Computed values

| Crystal | Symmetry | System | Method | Remark | Result |
|---|---|---|---|---|---|
| In₃Sr₅(001) | I4/mcm | outermost layer 2 Sr, subsurface SrIn₂ | r2SCAN meta-GGA | - | vacuum work function 2.49 eV |
| Rb2CdF2I2 | I4/mmm | -1.5% biaxial strain in the (001) plane | SOGGA | - | static dielectric constant κ 7.2 |
| C₆H₆AgClN₄O₄ | P-1 | electrons in the conduction band | r²SCAN + SOC | - | Seebeck coefficient S at T = 600 K and doping concentration 1e+18 cm⁻³ -738 μV/K; Seebeck coefficient S at T = 600 K and doping concentration 1e+19 cm⁻³ -540 μV/K; Seebeck coefficient S at T = 600 K and doping concentration 1e+20 cm⁻³ -341 μV/K; Seebeck coefficient S at T = 600 K and doping concentration 1e+21 cm⁻³ -141 μV/K |
| NbNi₂Rh | P4/mmm | - | r2SCAN meta-GGA | - | mass density 10.07 g/cm3; nearest-neighbor distance averaged over all atoms 2.613 Å; length of lattice vector a 3.696 Å; lattice parameter c 3.780 Å; average nearest-neighbor distance at the 12-coordinate Ni site 2.633 Å |
| hexagonal O₂SY₂ | - | - | r²SCAN, harmonic | - | r2SCAN wavenumber of the lowest Γ-point optical phonon (negative when imaginary) 141 cm^-1; highest q = 0 phonon frequency from the analytic part of the r2SCAN dynamical matrix 470 cm^-1; r2SCAN minimum phonon frequency ω_min over cell-doubling modes (< 0 if imaginary) 81 cm^-1; wavenumber of the largest imaginary mode at the r²SCAN level (written as negative, 0 if absent) 0 cm^-1; highest frequency in the r²SCAN phonon dispersion 571 cm^-1; average phonon frequency ⟨ω⟩ calculated with r2SCAN 288 cm^-1 |
| CuPt-ordered AlAs₂Ga | - | - | a model fitted to full electron-phonon transport (PBEsol, on bands fitted to HSE06's, with spin-orbit coupling) | - | optimal orientation-averaged p-type S²σ from a model fitted to full e-ph matrix elements 19 μW/(cm K²); maximum n-type power factor (direction-averaged, from a model fitted to full matrix elements) 18 μW/(cm K²) |
| Sb₃Sn₃Ti₁₀ | P-62m | - | r2SCAN meta-GGA | - | Ti 3d partial density of states at the Fermi level per eV per Ti atom 0.77; Sn 5s partial density of states at the Fermi level per eV per Sn atom 0.004; Sn 5p partial density of states at the Fermi level per eV per Sn atom 0.050; Sb 5s partial density of states at the Fermi level per eV per Sb atom 0.004; Sb 5p partial density of states at the Fermi level per eV per Sb atom 0.037 |
| Cs₃In₂O₆Tl | C2/m | - | DFT-LDA | doubtful: it includes the strain energy of another functional's geometry | E_form -1.62 eV per atom |
| SnGeSeTe | R3m | +2% uniaxial strain along [0001] | DFT-LDA | doubtful: the k-points may have missed a band edge, or a crossing of bands | calculated band-gap energy 0.17 eV |
| AlCrMgS₄ | Imma | - | r2SCAN meta-GGA | - | E_form -1.32 eV per atom |
| PtRuV₂ | Cmmm | - | PBEsol+DMFT at 600 K with a fixed double counting | - | smaller of the magnetic-ion shares of the valence and conduction band edge states in DMFT, taken as 0 when no gap exists or a wide band sets it 0.00 % |
| crystalline AgHf on an amorphous Al₂O₃ substrate, with 2 O/nm² at the interface | - | - | r²SCAN with HSE06 band edges | a learned potential made the glass; doubtful | ΦBp 4.516 eV |
| Cd₆CuInO₈ | P-42m | zinc at the cadmium position (site 3 of 3), 1 out of 12 | N12 | - | DOS within ~0.4 eV of EF 0.200 states/eV per atom; spin polarization around the Fermi energy -38.11 %; total spin moment per cell 0.746 μB; maximum site-projected spin moment 0.263 μB |
| CaO₇U₂ | R-3m | - | r²SCAN shifted to the HSE06 gap | - | photon energy hν at the 1 per micron onset of direct absorption 3.62 eV; calculated offset of the absorption onset above the band gap 0.28 eV; photon energy hν at the 10 per micron onset of direct absorption 3.62 eV; α_dir(589 nm) 0.00 per μm; maximum theoretical PV efficiency for a 0.5-micrometer-thick absorber (direct absorption only) 0.8 % |
| Co₂ScZr | P4/mmm | - | r2SCAN meta-GGA | - | ε″ (interband, 0.5 eV) 17; ε″ (interband, 0.75 eV) 7.0; ε″ (interband, 1 eV) 5.8; ε″ (interband, 1.25 eV) 8.5; ε″ (interband, 1.5 eV) 14; ε″ (interband, 2 eV) 17 |
| Fe₆ScSn₆ | P6/mmm | - | r2SCAN meta-GGA | - | phonon cutoff frequency 256 cm^-1; mean phonon frequency 160 cm^-1; TD derived from the average phonon frequency 306 K; largest gap in the phonon spectrum 0 cm^-1; E_ZPE 29.7 meV/atom; specific heat at constant volume at 298 K 0.281 kJ/(kg K) |